Computed values

When PbRaF$_6$ [R$\bar{3}$] is calculated with HSE06 hybrid DFT, the computed direct gap E$_g$^dir is 5.53 eV.
When SnYb$_2$Ge$_2$ [P4/mbm] is calculated with r2SCAN meta-GGA, the average volume per atom is 23 Å³ per atom.
When Al$_2$Ga$_6$Sr [P4/mmm] is calculated with r²SCAN+rVV10, the mass per unit volume is 5.45 g/cm3, the cohesion energy is 3.22 eV per atom and the density of states at the Fermi energy is 0.371 per eV per atom.
When AlWHfC [P$\bar{6}$m2] is calculated with SCAN (remark: doubtful: it includes the strain energy of another functional's geometry), the formation energy from the elements is -0.4 eV per atom.
We ran r²SCAN+rVV10 on elpasolite UNaCs$_2$Cl$_6$ and found that its shear modulus is 12 GPa and its elastic modulus is 32 GPa.
When YCsS$_2$ [R$\bar{3}$m] is calculated with r2SCAN meta-GGA (remark: without LO-TO splitting), the highest phonon wavenumber at q = 0 (without LO–TO splitting) is 273 cm-1.
In the lab, Lu2Te3 (Fddd) shows a density of 7.8 g/cm³ (orthorhombic, 298 K). We ran r²SCAN+rVV10 on Lu$_2$Te$_3$ [Fddd] and found that its mass per unit volume is 7.49 g/cm3 and its cohesion energy is 4.89 eV per atom.
We ran DFT (PBE) on alpha-BiF$_3$ and found that its net magnetization is 0.0 Bohr magnetons per atom.
We ran r2SCAN meta-GGA on U2ZrB2N3 [Cmmm] and found that its formation energy from the elements is -1.4 eV per atom.
We ran r²SCAN+U on Fe$_4$LaSr$_3$O$_{12}$ [R$\bar{3}$c] and found that its maximum local moment m$_{max}$ is 3.63 μ_B, its J$_s$ is 0.85 T, its absolute spin polarisation at the Fermi level is 100 % and its ferromagnetic stabilization energy relative to the lowest competing magnetic order is 59 meV per magnetic atom.
We ran PBEsol+DMFT at 600 K on CrRb$_2$O$_3$ [C2/c] (double counting: following, kelvin: 600) and found that its magnetic-ion contribution to the states at the poorer edge of the DMFT gap (0 if there is no gap or a wide band sets it) is 69 %.
When Hf3TcNi2Sb3 [Imm2, No. 44] is calculated with r2SCAN meta-GGA, the net magnetization is 0.0 Bohr magnetons per atom.